[r2SCAN+U+rVV10] caesium hexachloromolybdate(IV) (space group Fm3̄m): ΔE_hull = 0.0 meV atom⁻¹, density = 3.60 g/cc
[HSE06 with spin–orbit coupling] interface of MgS₁₋ₓTeₓ (x = 0.625) with MgTe on Zn₀.₅Cd₀.₅Te(001): conduction-band edge of MgTe above that of MgS₀.₃₇₅Te₀.₆₂₅ = 0.380 eV, valence-band edge of MgS₀.₃₇₅Te₀.₆₂₅ above that of MgTe = -0.131 eV, calculated energy gap of MgS₀.₃₇₅Te₀.₆₂₅ = 2.77 eV, calculated energy gap of MgTe = 3.02 eV
[hybrid DFT (HSE06)] Zn₂Si₂SbAs₃ (space group C2), carbon at the arsenic position, 2b site (0, 0.76, 0.5): ε(0/-1) − Ev = 0.02 eV, Ec − ε(0/-1) = 1.36 eV
[DFT (r2SCAN)] ScPd6Sb2 (space group C2/m): incompressibility = 139 GPa
[r2SCAN with spin–orbit coupling] CoRu (space group Pmma): μ_orb of Co (spins ∥ b) = 0.067 μB, μ_orb of Ru (spins ∥ b) = -0.006 μB, orbital contribution to the Co magnetic moment with spins oriented along the a axis = 0.070 μB
[hybrid DFT (HSE06)] MgO (space group Fm-3m): calculated direct band gap = 6.54 eV; vs experiment: band gap = 7.83 eV
[DFT (r2SCAN)] Fe₃Co₅ (space group P4/mmm): G = 104 GPa, modulus of elasticity = 266 GPa, Poisson's ratio σ = 0.28, density = 8.49 g/cc, B = 199 GPa, A^U = 0.90
[r2SCAN+rVV10] C15H14N2O (space group P21): ΔE_hull = 152 meV atom⁻¹, energy of cohesion = 5.13 eV/atom, density = 1.35 g/cc